DFT results

At the BEEF-vdW level, HfGa2 (space group Cmcm) shows a unit cell volume (12 atoms) of 218.7 Å³.
According to PBEsol, SnSiO$_{4}$ (space group C222$_{1}$) has a unit cell volume of 390.0 Å³ and a number of formula units Z of 4.
According to revPBE, gallium tantalate (GaTaO$_{4}$) (space group Cmc2$_{1}$) has a unit cell volume of 317.6 Å³ and a number of atoms in the cell of 24.
According to HSE06, Ba$_{2}$As$_{3}$P$_{3}$ (space group Cm) has a unit cell volume of 423.4 Å³, a number of atoms in the cell of 16 and a volume per atom of 26.46 Å³.
At the optPBE-vdW level, Zn$_{3}$RuCdCa (space group R3m) shows a unit cell volume (hexagonal axes) of 323.4 Å³ and a number of atoms in the cell of 18.
At the r2SCAN level, Rh$_{2}$Te$_{3}$ (space group P$\bar{3}$1m) shows a unit cell volume (Z = 2) of 231.3 Å³.
According to r2SCAN, Al$_{6}$Ni$_{5}$ (space group Immm) has a unit cell volume of 275.2 Å³, a number of formula units Z of 2 and a volume per atom of 12.51 Å³.
At the LDA level, GeSi$_{4}$C$_{5}$ (space group I$\bar{4}$m2) shows a unit cell volume of 206.8 Å³ and a number of atoms in the cell of 20.
At the HISS level, V3Mo3Al2C4 (space group P-3m1) shows a unit cell volume of 135.5 Å³, a number of formula units Z of 1 and a volume per atom of 11.29 Å³.
At the r2SCAN level, TaCu3 (space group Fm-3m) shows a unit cell volume of 208.2 Å³ and a number of atoms in the cell of 16.
At the r2SCAN level, InZrHfMg (space group P2/m) shows a unit cell volume (4 atoms) of 86.09 Å³.
At the r2SCAN+U+rVV10 level, Co$_{2}$Sr$_{3}$O$_{5}$Br$_{2}$ (space group C2) shows a unit cell volume (48 atoms) of 895.7 Å³ and a volume per atom of 18.66 Å³.